Zr2NiPdCu2In2 (No. 115), (1 0 0) surface, ZrPdCuIn-terminated, with ZrNiCuIn beneath and, on the other side, ZrNiCuIn-terminated, with ZrPdCuIn beneath
functional: r2SCAN meta-GGA
mean specific surface energy: 1.66 J m-2
directionally averaged mean tensile surface stress f: 1.9 N/m

wurtzite zinc(II) oxide (No. 186), defect pair of substitutional N on the O site and substitutional N on the O site
functional: PBE0
E_bind (N_O• + N_O• → (N_O–N_O)••, isolated defects minus complex): 3.72 eV
E_bind (N_O′ + N_O× → (N_O–N_O)′, isolated defects minus complex): 0.38 eV
E_bind (N_O′ + N_O′ → (N_O–N_O)′′, isolated defects minus complex): -0.47 eV

SrO2 (strontium peroxide) (No. 139), under 3 GPa pressure
functional: HSE06+BSE
binding energy of the lowest zero-momentum exciton: 1.562 eV
index of refraction at 589 nm (excitons included): 1.892

Tl3MnIn3Br8 (No. 166)
functional: r²SCAN+U+rVV10
indium electric field gradient (Vzz): 2.72 ×10²¹ V/m²
indium electric field gradient (EFG) asymmetry parameter: 0.37
unsigned quadrupole coupling constant (QCC) of In: 50.7 MHz
highest nuclear quadrupole resonance frequency of indium: 8.36 MHz

Ag2Al2Se3S (C2)
functional: HSE06 hybrid DFT
highest Γ-point phonon frequency without LO–TO splitting (HSE06): 420 cm-1
HSE06-calculated scattering efficiency S of the strongest Raman band in the 150–450 cm⁻¹ region: 384.6 10⁻⁹ per cm and steradian
HSE06 differential Raman cross section per unit volume summed over all non-LO lines between 150 and 450 cm⁻¹: 819.9 10⁻⁹ per cm and steradian
area of the dominant Raman band in the 150–450 cm⁻¹ window normalised to the whole-spectrum area, from the HSE06 hybrid functional: 33 %

Sr2YAlS5 (No. 36)
functional: r2SCAN meta-GGA
square root of the per-axis mean-square displacement (MSD) of Sr at 0 K: 0.046 angstrom
square root of the per-axis mean-square displacement (MSD) of Y at 0 K: 0.040 angstrom
square root of the per-axis mean-square displacement (MSD) of Al at 0 K: 0.052 angstrom
square root of the per-axis mean-square displacement (MSD) of S at 0 K: 0.053 angstrom

Ca5As4 (No. 64)
functional: r²SCAN+rVV10
E_hull: 0.0 meV/atom
cohesive energy Ec: 3.96 eV/atom
ρ_calc: 3.69 g/cm^3

Ag2PdCr2O6 (C2/m)
functional: r²SCAN+U
asymptotic Curie temperature: -33 K

Pd4BiAs (C2/c)
functional: r2SCAN meta-GGA
Fermi-level DOS including spin-orbit effects: 0.50 per eV per atom

Li4Sn3S8 (No. 166)
functional: r2SCAN meta-GGA
Sn 5s electron count per atom (filled states): 1.1
DOS-weighted average of E − E_VBM over occupied Sn 5s states: -7.65 eV
Sn 5p electron count per atom (filled states): 2.0
S 3p electron count per atom (filled states): 4.8
DOS-weighted average of E − E_VBM over occupied S 3p states: -1.89 eV

Ti6PtSb (Pm-3), (312) surface
functional: r2SCAN meta-GGA
surface energy σ: 1.98 J m-2

Ca5Ge2As6 (Pbam)
functional: r2SCAN meta-GGA
distance between the nearest germanium and arsenic atoms: 2.43 angstrom
distance between the nearest calcium and arsenic atoms: 2.96 angstrom

K2CoBr5 (No. 107)
functional: r²SCAN+U+rVV10 shifted to the HSE06 gap
long-wavelength refractive index: 3.14
high-frequency dielectric constant: 9.86
refractive index at a wavelength of 589 nm: 1.04
long-wavelength birefringence: 1.456
birefringence at 589 nm: 0.862
direct-transition absorption onset at α = 1 × 10⁴ cm⁻¹: 0.63 eV

silicon-I
functional: HSE06+D3
shear modulus (isotropic average): 69.9 GPa
E_iso: 171 GPa
ν (polycrystalline): 0.220
elastic tensor component C11: 173 GPa
elastic tensor component C12: 66.2 GPa
elastic tensor component C13: 66.2 GPa
measured: shear modulus = 65 GPa, Young's modulus = 163 GPa (single crystal, listed for {111} crack plane), Poisson's ratio = 0.22 (diamond, single crystal), C11 = 167.4 GPa (single crystal, 298 K), C12 = 63.94 GPa (diamond, single crystal), C13 = 67.4 GPa (single crystal, sample axes, axes 1 and 2 not cube axes, laser ultrasonics group velocity)

MgNiAs2O7 (No. 14)
functional: r²SCAN+U
magnesium electric field gradient (Vzz): -0.80 ×10²¹ V/m²
magnesium electric field gradient (EFG) asymmetry parameter: 0.90
unsigned quadrupole coupling constant (QCC) of Mg: 3.84 MHz
highest nuclear quadrupole resonance frequency of magnesium: 1.03 MHz
nickel electric field gradient (Vzz): 6.86 ×10²¹ V/m²
nickel electric field gradient (EFG) asymmetry parameter: 0.35

V2Co3 (No. 139)
functional: DFT (PBEsol)
minimum optical phonon frequency ω_min at the Γ point (imaginary modes negative): 101.2 cm-1